Formula; Method; Remark; Result
orthorhombic ZnSb(001)/cubic Ar(111) heterostructure; r2SCAN+rVV10 with HSE06 band edges; -; valence band discontinuity ΔEv (positive if higher in ZnSb) 6.48 eV
Pca21 ZrO2(100) on I41/a CaZnF4(001); r2SCAN+rVV10 with HSE06 band edges; -; "valence band discontinuity ΔEv (positive if higher in ZrO2) 1.73 eV; conduction band discontinuity ΔEc (positive if higher in ZrO2) -0.59 eV"
orthorhombic CaZrO3(001)/orthorhombic KNbO3(010) heterostructure, fit 2; r2SCAN+rVV10 with HSE06 band edges; -; "valence band discontinuity ΔEv (positive if higher in CaZrO3) -0.0197 eV; conduction band discontinuity ΔEc (positive if higher in CaZrO3) 2.32 eV"
F-43m ZnTe(110) on Pm-3m BaSnO3(110), fit 2; r2SCAN+rVV10 with HSE06 band edges; -; "valence band discontinuity ΔEv (positive if higher in ZnTe) 3.02 eV; conduction band discontinuity ΔEc (positive if higher in ZnTe) 2.47 eV"
tetragonal ZnIn2Se4(100)/cubic KZnF3(100) heterostructure; r2SCAN+rVV10 with HSE06 band edges; -; "valence band discontinuity ΔEv (positive if higher in ZnIn2Se4) 0.748 eV; conduction band discontinuity ΔEc (positive if higher in ZnIn2Se4) -3.81 eV"
hexagonal InGaO3(0001)/trigonal Ba5Ta4O15(0001) heterostructure; r2SCAN+rVV10 with HSE06 band edges; -; "valence band discontinuity ΔEv (positive if higher in InGaO3) -0.81 eV; conduction band discontinuity ΔEc (positive if higher in InGaO3) -1.86 eV"
hexagonal GaN(10-10)/rhombohedral ZnPtF6(01-12) heterostructure; r2SCAN+rVV10 with HSE06 band edges; -; "valence band discontinuity ΔEv (positive if higher in GaN) 1.64 eV; conduction band discontinuity ΔEc (positive if higher in GaN) 0.572 eV"
cubic SrSe(100)/hexagonal MoSe2(0001) heterostructure; r2SCAN+rVV10 with HSE06 band edges; -; "valence band discontinuity ΔEv (positive if higher in SrSe) 0.34 eV; conduction band discontinuity ΔEc (positive if higher in SrSe) 1.88 eV"
rhombohedral Bi2Te3(0001)/monoclinic BiVO4(010) heterostructure; r2SCAN+rVV10 with HSE06 band edges; -; "valence band discontinuity ΔEv (positive if higher in Bi2Te3) 2.18 eV; conduction band discontinuity ΔEc (positive if higher in Bi2Te3) -0.695 eV"
tetragonal AlGaAs2(001) [zincblende (100)]/tetragonal MgGeP2(001) heterostructure; HSE06; not checked against measurements; "valence band discontinuity ΔEv (positive if higher in AlGaAs2) 0.41 eV; conduction band discontinuity ΔEc (positive if higher in AlGaAs2) 0.10 eV"
cubic GaP(110)/cubic BP(110) heterostructure; r2SCAN+rVV10 with HSE06 band edges; -; "valence band discontinuity ΔEv (positive if higher in GaP) -0.416 eV; conduction band discontinuity ΔEc (positive if higher in GaP) -0.154 eV"
cubic RbBr(100)/rhombohedral IrF3(10-14) heterostructure, fit 2; r2SCAN+rVV10 with HSE06 band edges; -; "valence band discontinuity ΔEv (positive if higher in RbBr) -1.87 eV; conduction band discontinuity ΔEc (positive if higher in RbBr) 0.258 eV"
tetragonal SnO2(100)/cubic CaO(100) heterostructure; r2SCAN+rVV10 with HSE06 band edges; -; "valence band discontinuity ΔEv (positive if higher in SnO2) -2.55 eV; conduction band discontinuity ΔEc (positive if higher in SnO2) -5.01 eV"
cubic GaAs(111)B/cubic CdS(111)A heterostructure, fit 3; r2SCAN+rVV10 with HSE06 band edges; not checked against measurements; "valence band discontinuity ΔEv (positive if higher in GaAs) 1.69 eV; conduction band discontinuity ΔEc (positive if higher in GaAs) 0.89 eV"
Ia-3 La2O3(110) on Fd-3m ZnGa2O4(110); r2SCAN+rVV10 with HSE06 band edges; -; "valence band discontinuity ΔEv (positive if higher in La2O3) 1.14 eV; conduction band discontinuity ΔEc (positive if higher in La2O3) 1.63 eV"
cubic CaO(100)/hexagonal SrIn2P2(0001) heterostructure; r2SCAN+rVV10 with HSE06 band edges; -; "valence band discontinuity ΔEv (positive if higher in CaO) -3.42 eV; conduction band discontinuity ΔEc (positive if higher in CaO) 0.886 eV"
P4/nmm BiOBr(001) on I4/mcm SrS2(001); r2SCAN+rVV10 with HSE06 band edges; -; valence band discontinuity ΔEv (positive if higher in BiOBr) -2.37 eV
Pnma InSbS3(001) on Pnma MoO3(100); r2SCAN+rVV10 with HSE06 band edges; -; "valence band discontinuity ΔEv (positive if higher in InSbS3) 2.47 eV; conduction band discontinuity ΔEc (positive if higher in InSbS3) 1.41 eV"
I41/amd ZrSiO4(100) on Fm-3m CdF2(111); r2SCAN+rVV10 with HSE06 band edges; -; "valence band discontinuity ΔEv (positive if higher in ZrSiO4) 1.19 eV; conduction band discontinuity ΔEc (positive if higher in ZrSiO4) 2.45 eV"
SiC(110) [F-43m]/cubic BN(110) heterostructure; r2SCAN+rVV10 with HSE06 band edges; -; "valence band discontinuity ΔEv (positive if higher in SiC) 1.05 eV; conduction band discontinuity ΔEc (positive if higher in SiC) -2.52 eV"
tetragonal CuGaTe2(110)/cubic InP(110) heterostructure; r2SCAN+rVV10 with HSE06 band edges; -; valence band discontinuity ΔEv (positive if higher in CuGaTe2) 0.66 eV
cubic GaAs(100)/tetragonal BaWO4(001) heterostructure; r2SCAN+rVV10 with HSE06 band edges; -; "valence band discontinuity ΔEv (positive if higher in GaAs) 4.71 eV; conduction band discontinuity ΔEc (positive if higher in GaAs) -0.199 eV"
cubic ZnSe(110)/hexagonal CaIn2P2(10-10) heterostructure; r2SCAN+rVV10 with HSE06 band edges; -; "valence band discontinuity ΔEv (positive if higher in ZnSe) -1.90 eV; conduction band discontinuity ΔEc (positive if higher in ZnSe) -0.70 eV"
I41/amd Mg2NF(001) on Pm-3m ScF3(100); r2SCAN+rVV10 with HSE06 band edges; -; "valence band discontinuity ΔEv (positive if higher in Mg2NF) 6.24 eV; conduction band discontinuity ΔEc (positive if higher in Mg2NF) 1.12 eV"